Computed values

crystal & space group & functional & result \\
\hline
intermetallic La$_{3}$Rh$_{2}$ZnGa$_{2}$ & #38 & PET-OMat-S (machine-learned potential) & cell volume V 376.4 Å³; number of atoms in the cell 16 \\
YGaB$_{2}$O$_{6}$ & #5 & r2SCAN+rVV10 & cell volume V 213.0 Å³; number of formula units Z 2 \\
intermetallic Sc$_{4}$Pt$_{5}$Zn & #123 & DFT (r2SCAN) & cell volume V 170.1 Å³; number of formula units Z 1; volume per atom 17.01 Å³ \\
dysprosium niobate & #15 & DFT (r2SCAN) & cell volume V (Z = 4) 297.0 Å³ \\
CrMoF6 & P321 & r2SCAN+U & cell volume V 208.0 Å³; number of atoms in the cell 16; volume per atom 13.00 Å³ \\
intermetallic SrScAg$_{2}$ & #123 & PET-OMAD-S (machine-learned potential) & cell volume V (4 atoms) 93.24 Å³ \\
Mo$_{3}$Nb$_{3}$Ge$_{2}$Si & #189 & DFT (PBEsol) & cell volume V 139.2 Å³; number of atoms in the cell 9; volume per atom 15.47 Å³ \\
tantalum vanadium hydride (TaVH$_{2}$) & #10 & DFT (r2SCAN) & cell volume V 36.40 Å³; number of atoms in the cell 4 \\